Computed values

formula; symmetry; system; functional; remark; result
NbAmNaKO5; #129; -; r²SCAN; -; separation of the two highest valence bands in the VBM spin channel 0.00 eV
Zn7MgO8; #156; 300 K; r²SCAN; -; "3rd-order/2nd-order force ratio in percent for thermal displacements with classical statistics 22; four-phonon share of heat-carrying phonon scattering in per cent 10"
Pt(111) on top of SrGeTeO6(0001); -; -; r²SCAN+rVV10; -; "minimum distance across the interface d_min 3.16 angstrom; interface dipole (ID) 1.35 eV"
Co2ScCP; #63; -; r²SCAN; -; "absolute value of eQV_zz/h at the cobalt nucleus 22.2 MHz; highest pure quadrupole resonance frequency of cobalt 4.30 MHz; principal component of the electric field gradient at the carbon site -2.34 ×10²¹ V/m²; asymmetry parameter of the electric field gradient at C 0.75; principal component of the electric field gradient at the phosphorus site 2.25 ×10²¹ V/m²; asymmetry parameter of the electric field gradient at P 0.36"
Au(111) on TaSi2(10−11) (C40 structure); -; -; r²SCAN+rVV10; -; "work of separation (WoS) 2.81 J/m2; adhesion energy W_ad (capped at twice the metal's surface energy) 2.45 J/m2; wetting angle 0 deg; interface distance d_int 1.65 angstrom"
defect chalcopyrite Ga2CdTe4; #82; -; DD-r²SCANH with spin-orbit coupling; -; smallest vertical gap relative to the band gap E_g, both from DD-r2SCANH 0.00 eV
CdHgMg2S4; #121; -; r²SCAN; -; "Kurtz–Perry effective second-harmonic generation coefficient d_KP 10.0 pm/V; maximum SHG coefficient d for parallel pump and harmonic polarizations 13.7 pm/V; Miller δ 0.155 pm/V"
FeBaN2; #64; -; r²SCAN; -; "rms displacement u_rms of Ba along [100] at T = 298 K 0.100 angstrom; RMS atomic displacement (Ba, b axis, 298 K) 0.097 angstrom; √⟨u_c²⟩ of Ba at 298 K 0.092 angstrom; rms displacement u_rms of Fe along [100] at T = 298 K 0.078 angstrom; RMS atomic displacement (Fe, b axis, 298 K) 0.084 angstrom; √⟨u_c²⟩ of Fe at 298 K 0.076 angstrom"
GeSiO4/GaN insulator-semiconductor interface; -; -; r²SCAN with hybrid band edges; a learned potential made the glass; valence band offset (barrier for holes) 2.99 eV
AlCu2BiSe4; #121; -; HSE06 + spin-orbit coupling; -; "n_i(300 K) 2.5e+16 per cm³; n_i(600 K) 2.7e+18 per cm³; n_i(900 K) 1.6e+19 per cm³"
Ti6FeSbO16; #3; -; r²SCAN+U; the magnetic order is undecided; "largest site-resolved magnetic moment 3.95 μ_B; volume magnetization μ_0M 0.23 T; ferromagnetic stabilization energy relative to the lowest competing magnetic order 0.0 meV per magnetic atom"
ZrHfCa2N4; #10; conduction electrons; HSE06 + spin-orbit coupling; -; "max. power factor/τ (T = 300 K) 9.9 ×10¹⁰ W/(m K² s); max. power factor/τ (T = 600 K) 28 ×10¹⁰ W/(m K² s); max. power factor/τ (T = 900 K) 50 ×10¹⁰ W/(m K² s)"